First-principles data

ZrCoGa (space group P-62m) by r2SCAN, harmonic -> r2SCAN vibrational entropy at 298 K 93.9 J/(mol K), highest Γ-point phonon frequency without LO-TO splitting (r2SCAN) 240 cm-1, largest-magnitude imaginary frequency in the r2SCAN phonon spectrum (shown as negative, 0 if none) 0 cm-1, minimum optical phonon frequency at q = 0 (r2SCAN, imaginary given as negative) 115 cm-1, first moment of the normalized r2SCAN phonon density of states 174 cm-1, zero-point vibrational energy (ZPVE) from the r2SCAN meta-GGA 32.3 meV/atom
Ta4C2N (space group R-3m, rhombohedral) by r2SCAN meta-GGA -> distance to the convex hull 79 meV/atom, cohesive energy E_c 8.22 eV/atom, DOS at E_F 0.29 per eV per atom, unenhanced Sommerfeld coefficient γ 4.69 mJ/(mol K²), density 14.8 g/cm^3, formation energy per atom including spin-orbit coupling -0.815 eV/atom
Ra2EuB2O6 (space group C2/m, monoclinic) by r2SCAN meta-GGA -> distance to the convex hull 0.0 meV/atom, cohesive energy E_c 6.11 eV/atom, DOS at E_F 0.04 per eV per atom, unenhanced Sommerfeld coefficient γ 1.1 mJ/(mol K²), density 7.08 g/cm^3, formation energy per atom including spin-orbit coupling -2.969 eV/atom
B5N4Sb (space group I-4, tetragonal) by r2SCAN meta-GGA -> frequency of the lowest Γ-point optical mode (negative values denote imaginary frequencies) 300.5 cm-1, orientation-averaged linear thermal expansion coefficient α_L(300 K) 7.815 ppm/°C, linear thermal expansivity normal to the c-axis at room temperature 10.59 ppm/°C, CTE ∥ c at room temperature 2.257 ppm/°C, mean Gruneisen parameter ⟨γ⟩ (300 K) 1.947, C_p at room temperature 130.4 J/(mol K)
CoIr2Si6 (cobalt iridium silicide) (space group P-3m1, trigonal) by PBEsol+DMFT -> γ_el 7.128 mJ/(mol K²)
Au2In intermetallic (space group I4/mmm, tetragonal) by r2SCAN meta-GGA -> distance to the convex hull 11 meV/atom, cohesive energy E_c 3.26 eV/atom, DOS at E_F 0.30 per eV per atom, unenhanced Sommerfeld coefficient γ 2.13 mJ/(mol K²), density 14.5 g/cm^3, formation energy per atom including spin-orbit coupling -0.174 eV/atom
LiV(HAsO4)(AsO4) (space group Pc), element: O by harmonic phonons (r2SCAN+U, with PBEsol+U's Born charges) -> ratio of upper to lower edge of the lowest phonon band gap (r2SCAN+U, 1 if no gap) 1.28, vibrational zero-point energy at the r2SCAN+U level 93.4 meV/atom, S_vib (298 K, r2SCAN+U) 213 J/(mol K), r2SCAN+U harmonic constant-volume heat capacity at 298 K 217 J/(mol K), centroid of the O partial vibrational DOS (r2SCAN+U) 461 cm-1, average O force constant from r2SCAN with a Hubbard U correction 287 N/m
B2CTe (space group I-42d, tetragonal) by r2SCAN meta-GGA -> frequency of the lowest Γ-point optical mode (negative values denote imaginary frequencies) 179.7 cm-1, orientation-averaged linear thermal expansion coefficient α_L(300 K) 4.422 ppm/°C, linear thermal expansivity normal to the c-axis at room temperature 5.387 ppm/°C, CTE ∥ c at room temperature 2.493 ppm/°C, mean Gruneisen parameter ⟨γ⟩ (300 K) 1.004, C_p at room temperature 62.60 J/(mol K)
a-Bi19.4Zr8.1Ta7.8O64.7 by r2SCAN+rVV10 (remark: a learned potential made the glass) -> vibrational entropy at 300 K 2.97 k_B per atom, zero-point energy 58.9 meV/atom
Fe2VAl intermetallic (space group Fm-3m, cubic) by r2SCAN meta-GGA -> heat capacity at 50 K and constant volume 4.8 J/(mol K), heat capacity at 100 K and constant volume 31.2 J/(mol K), heat capacity at 200 K and constant volume 70.0 J/(mol K), heat capacity at 298 K and constant volume 84.4 J/(mol K), heat capacity at 600 K and constant volume 95.6 J/(mol K), heat capacity at 1000 K and constant volume 98.4 J/(mol K)
KMoO2(AsO4) (space group Pnma) by r2SCAN meta-GGA -> vibrational entropy S_vib at T = 50 K 17.1 J/(mol K), vibrational entropy S_vib at T = 100 K 55.8 J/(mol K), vibrational entropy S_vib at T = 200 K 129.6 J/(mol K), vibrational entropy S_vib at T = 298 K 189.9 J/(mol K), vibrational entropy S_vib at T = 600 K 320.4 J/(mol K), vibrational entropy S_vib at T = 1000 K 428.4 J/(mol K)
VNiGa (space group I4mm) by PBEsol+DMFT -> γ_el 6.444 mJ/(mol K²)
Rb3TlCd2F9 (rubidium thallium cadmium fluoride) (space group P-3m1, trigonal) by r2SCAN meta-GGA -> distance to the convex hull 61 meV/atom, cohesive energy E_c 3.52 eV/atom, DOS at E_F 0.18 per eV per atom, unenhanced Sommerfeld coefficient γ 6.1 mJ/(mol K²), density 5.21 g/cm^3, formation energy per atom including spin-orbit coupling -2.546 eV/atom
ordered CaSe0.75S0.25 (space group P2/c, monoclinic) by r2SCAN+rVV10 -> vibrational entropy S_vib at T = 50 K 5.0 J/(mol K), vibrational entropy S_vib at T = 100 K 20.2 J/(mol K), vibrational entropy S_vib at T = 200 K 47.0 J/(mol K), vibrational entropy S_vib at T = 298 K 65.2 J/(mol K), vibrational entropy S_vib at T = 600 K 99.0 J/(mol K), vibrational entropy S_vib at T = 1000 K 124.4 J/(mol K)
amorphous arsenic-tellurium-selenium (24 at.% As, 37 at.% Te and 39 at.% Se) by r2SCAN+rVV10 (remark: a learned potential made the glass) -> vibrational entropy at 300 K 5.54 k_B per atom, zero-point energy 21.9 meV/atom
Mg2FeF6 (space group P42/mnm) by r2SCAN+U -> heat capacity at 50 K and constant volume 21.6 J/(mol K), heat capacity at 100 K and constant volume 75.6 J/(mol K), heat capacity at 200 K and constant volume 152.1 J/(mol K), heat capacity at 298 K and constant volume 185.4 J/(mol K), heat capacity at 600 K and constant volume 213.3 J/(mol K), heat capacity at 1000 K and constant volume 220.5 J/(mol K)